{"formula": "CaMnC", "sg": "P4/nmm", "xc": "r²SCAN+rVV10", "R(450 nm) [%]": 28, "R(550 nm) [%]": 41, "R(633 nm) [%]": 52, "R(650 nm) [%]": 54}
{"formula": "HfCr4In3", "sg": "P4/mmm", "xc": "PBEsol", "remark": "without LO-TO splitting", "highest optical phonon frequency at Γ [1/cm]": 222}
{"formula": "BeCdSe2", "sg": "Pmc21", "xc": "PBEsol", "lowest optical phonon frequency at Γ (imaginary shown as negative) [1/cm]": 41.93, "direction-averaged optical dielectric constant": 6.919, "zero-frequency electronic refractive index (directional average)": 2.630}
{"formula": "Y8NSe3S4", "sg": "R-3m", "xc": "r2SCAN", "partial DOS of Y 4d states at E_F per eV and Y atom": 0.59, "partial DOS of N 2p states at E_F per eV and N atom": 0.057, "partial DOS of Se 4p states at E_F per eV and Se atom": 0.064, "partial DOS of S 3p states at E_F per eV and S atom": 0.069}
{"formula": "C22H25NO5S", "sg": "P1", "xc": "r²SCAN+rVV10", "hole effective mass at 17° from the a axis [m0]": 6.1, "effective hole mass along a direction 18 degrees from the crystallographic b axis [m0]": 23}
{"formula": "ScInAl2N4", "sg": "P2/m", "case": "at 6 GPa", "xc": "PBEsol", "calculated band gap [eV]": 1.8}
{"formula": "Ba9Ge4O", "sg": "I4/m", "xc": "HSE06", "calculated band gap [eV]": 0.4}
{"formula": "Pt5Al2Ge", "sg": "Pbam", "xc": "r2SCAN", "ħω_p (intraband, unscreened) [eV]": 4.24, "lowest bare plasma energy over all polarisations [eV]": 3.88, "lowest bulk plasmon energy [eV]": 20.21, "plasmonic figure of merit −ε′/ε″ at 633 nm": 0.07, "absorptance averaged over the solar spectrum in the opaque limit [%]": 42, "fraction of daylight transmitted by a 10-nm-thick film [%]": 23}
{"formula": "PH4I", "sg": "P4/nmm", "case": "isolated sheet, 2 layers", "xc": "TASK", "surface ionization potential [eV]": 7.0}
{"formula": "NaPbInCl6", "sg": "P-31c", "xc": "r²SCAN + spin-orbit coupling", "spin splitting ΔE_VB [meV]": 0.00, "α (VB spin splitting) [eV Å]": 0.00, "magnitude of the conduction-band spin splitting [meV]": 0.00, "CB spin-splitting coefficient α [eV Å]": 0.00}
{"formula": "Y6NiSe5", "sg": "C2/m", "xc": "r2SCAN", "partial DOS of Y 4d states at E_F per eV and Y atom": 0.42, "partial DOS of Ni 3d states at E_F per eV and Ni atom": 0.15, "partial DOS of Se 4p states at E_F per eV and Se atom": 0.051}
{"formula": "Sc6Mn2Ag", "sg": "Immm", "xc": "r2SCAN", "magnetization [T]": 0.19, "spin polarisation at the Fermi level [%]": -8}